Simulation summary

## RuOF₃ [Immm]
r2SCAN+rVV10 results
largest atomic moment: 1.13 μB
magnetisation: 0.00 T
size of the spin polarisation at Fermi level: 0.0 %
lead of parallel spins over the best other order: -180 meV per magnetic atom

## SrCoO₂ [Cmcm]
r2SCAN+U results
largest atomic moment: 2.41 μB
magnetisation: 0.00 T
lead of parallel spins over the best other order: -77.9 meV per magnetic atom